With r2SCAN+U, we obtain for Ca2MnRhO6 in C2/m an abs(C$_{Q}$) for Mn of 1.50 MHz, a frequency of the uppermost Mn NQR line of 0.443 MHz, a Rh-site V$_{zz}$ of 2.38 ×10²¹ V/m² and an electric field gradient asymmetry η at the rhodium nucleus of 0.84.